Simulation summary

MgInGaSe4 (I-4) by r²SCAN+rVV10 and r²SCAN => electron Fröhlich parameter αe 0.600, polaronic binding energy of a conduction electron 17 meV, m*_pol (electron) 0.23 m₀, hole Fröhlich parameter αh 1.69, binding energy of the hole polaron 49 meV
lutetium molybdate (Lu2Mo3O12) (C2/c) by r2SCAN meta-GGA => electron Fröhlich parameter αe 4.80, polaronic binding energy of a conduction electron 300 meV, effective LO phonon energy ħω_LO 58 meV
YZn3N3 (P63/mmc) by r2SCAN meta-GGA => electron Fröhlich parameter αe 0.515, polaronic binding energy of a conduction electron 34 meV, m*_pol (electron) 0.18 m₀, effective LO phonon energy ħω_LO 66 meV
YAlO3 (Pnma) by r2SCAN meta-GGA => electron Fröhlich parameter αe 3.88, polaronic binding energy of a conduction electron 329 meV, m*_pol (electron) 5.6 m₀, hole Fröhlich parameter αh 3.92, binding energy of the hole polaron 333 meV, m_pol (holes) 6.7 m₀
Ca2In2O5 (Pnma) by r2SCAN meta-GGA => electron Fröhlich parameter αe 1.76, polaronic binding energy of a conduction electron 102 meV, m*_pol (electron) 0.52 m₀, hole Fröhlich parameter αh 3.84, binding energy of the hole polaron 228 meV, effective LO phonon energy ħω_LO 57 meV
NaPrTe2 (Fd-3m) by r²SCAN+rVV10 and r²SCAN => electron Fröhlich parameter αe 1.27, polaronic binding energy of a conduction electron 27 meV, m*_pol (electron) 0.49 m₀, hole Fröhlich parameter αh 1.71, binding energy of the hole polaron 37 meV, m_pol (holes) 1.1 m₀
zinc tetracyanoplatinate (ZnPt(CN)4) (P42/mcm) by r2SCAN meta-GGA => electron Fröhlich parameter αe 3.71, polaronic binding energy of a conduction electron 141 meV, effective LO phonon energy ħω_LO 36 meV
MgZn7Se8 (F-43m) by r2SCAN meta-GGA => electron Fröhlich parameter αe 0.415, polaronic binding energy of a conduction electron 13 meV, m*_pol (electron) 0.14 m₀, hole Fröhlich parameter αh 0.948, binding energy of the hole polaron 30 meV, m_pol (holes) 0.91 m₀
Rb2Cd(SeO3)2 (R-3m) by r2SCAN meta-GGA => electron Fröhlich parameter αe 3.44, polaronic binding energy of a conduction electron 130 meV, m*_pol (electron) 1.6 m₀, hole Fröhlich parameter αh 14.2, effective LO phonon energy ħω_LO 37 meV
KLiSe (P4/nmm) by r2SCAN meta-GGA => electron Fröhlich parameter αe 1.74, polaronic binding energy of a conduction electron 50 meV, m*_pol (electron) 0.41 m₀, effective LO phonon energy ħω_LO 28 meV
Zn(NH3)CO3 (Pna21) by r²SCAN+rVV10 and r²SCAN => electron Fröhlich parameter αe 2.81, polaronic binding energy of a conduction electron 148 meV, m*_pol (electron) 1.1 m₀, hole Fröhlich parameter αh 7.14, effective LO phonon energy ħω_LO 51 meV
chalcopyrite MgSnP2 by r2SCAN meta-GGA => electron Fröhlich parameter αe 0.216, polaronic binding energy of a conduction electron 9.5 meV, m*_pol (electron) 0.18 m₀, hole Fröhlich parameter αh 0.376, binding energy of the hole polaron 17 meV, effective LO phonon energy ħω_LO 44 meV
Ba2NdAlO5 (P21) by r2SCAN meta-GGA => electron Fröhlich parameter αe 2.83, polaronic binding energy of a conduction electron 144 meV, m*_pol (electron) 0.96 m₀, effective LO phonon energy ħω_LO 49 meV
Tm2MgSe4 (Fd-3m) by r²SCAN+rVV10 and r²SCAN => electron Fröhlich parameter αe 1.30, polaronic binding energy of a conduction electron 37 meV, m*_pol (electron) 0.47 m₀, hole Fröhlich parameter αh 1.92, binding energy of the hole polaron 56 meV, m_pol (holes) 1.4 m₀
SbS2 (C2/m) by r²SCAN+rVV10 and r²SCAN => electron Fröhlich parameter αe 1.03, polaronic binding energy of a conduction electron 22 meV, m*_pol (electron) 0.41 m₀, hole Fröhlich parameter αh 1.34, binding energy of the hole polaron 28 meV, m_pol (holes) 0.68 m₀
Bi2SnSe4 (R-3m) by r²SCAN+rVV10 and r²SCAN => electron Fröhlich parameter αe 0.499, polaronic binding energy of a conduction electron 9.0 meV, m*_pol (electron) 0.19 m₀, effective LO phonon energy ħω_LO 18 meV